Calculated properties

| formula | symmetry | functional | remark | result |
|---|---|---|---|---|
| SrFeOsO6 | P312 | AM05 | doubtful | cell volume 117.7 Å³; number of formula units Z 1 |
| TaMo6 | R-3 | r2SCAN | - | cell volume (hexagonal axes) 334.5 Å³; number of formula units Z 3 |
| W2NbCN2 | P-6m2 | AM05 | - | cell volume 61.77 Å³; number of atoms in the cell 6 |
| Sb2Te3 | C2/m | vdW-DF2 | - | cell volume 386.6 Å³; number of formula units Z 2; volume per atom 38.66 Å³ |
| Ta3Ca2NaO10 | P4/mmm | SevenNet-l3i5+D3(BJ) (machine-learned potential) | - | cell volume 228.8 Å³; number of atoms in the cell 16 |
| Ca2LaYS4 | P2/m | r2SCAN | - | cell volume (Z = 1) 184.9 Å³; volume per atom 23.11 Å³ |
| Mo2Ru2CoIrSi6 | Fmm2 | HSE06 | - | cell volume 717.2 Å³; number of atoms in the cell 48 |
| PbSn2S3 | P-3m1 | PBE | - | cell volume (Z = 1) 153.5 Å³ |
| anatase-type ZrO2 | I41/amd | r2SCAN | - | cell volume (12 atoms) 172.3 Å³ |
| SnFe13Ge2 | P4/mmm | r2SCAN | - | cell volume 199.1 Å³; number of atoms in the cell 16 |
| TiF2Cl2 | Cmmm | PET-MAD-S 1.6+D3(BJ) (machine-learned potential) | - | cell volume 226.2 Å³; number of formula units Z 2; volume per atom 22.62 Å³ |
| FeRbTe2 | Cccm | r²SCAN+rVV10 | - | cell volume 537.9 Å³; number of formula units Z 4 |
| Si2C | Imm2 | non-SCC DFTB (tight binding) | doubtful: it relaxed to a cell whose proportions differ from the given one's by over 8% | cell volume 174.9 Å³; number of formula units Z 4 |
| Pt2Ni13 | P-1 | r2SCAN | - | cell volume (Z = 1) 175.8 Å³; volume per atom 11.72 Å³ |
| Cu2Ga | P-3m1 | PBEsol | - | cell volume 74.24 Å³; number of formula units Z 2; volume per atom 12.37 Å³ |
| Ni3Ru3W2MoNb3 | P-1 | r2SCAN | - | cell volume 171.7 Å³; number of atoms in the cell 12 |
| Hf10B3Te6 | R-3m | r²SCAN+rVV10 | - | cell volume (hexagonal axes) 1203 Å³; number of formula units Z 3 |
| PbSnSeS | Pmm2 | vdW-DF2 | - | cell volume (Z = 2) 247.9 Å³ |
| Fe2Cs3F9 | P6_3/mmc | r²SCAN+U | - | cell volume (Z = 2) 513.8 Å³ |
| CuLiS | P-42m | PBE | - | cell volume 174.9 Å³; number of formula units Z 4 |
| Au10MoCr | C2/m | PBEsol | doubtful | cell volume 400.1 Å³; number of formula units Z 2 |
| ZrMn2S6 | P-3m1 | r²SCAN+rVV10 | - | cell volume 177.3 Å³; number of formula units Z 1 |
| Zn2GeSiN4 | Pmn2_1 | r2SCAN | - | cell volume 172.2 Å³; number of formula units Z 2; volume per atom 10.76 Å³ |
| InSn2 | Pnnm | PET-MAD-S 1.6 (machine-learned potential) | - | cell volume (Z = 2) 180.7 Å³; volume per atom 30.12 Å³ |